r2SCAN+D4 predicts that Bi2YO3Cl3 in P21/m, No. 11 (remark: without LO-TO splitting) has a highest phonon wavenumber at q = 0 (without LO–TO splitting) of 530 cm⁻¹. r2SCAN gives Na2Pt3S4 in Fmmm an E_form of -0.7 eV atom⁻¹.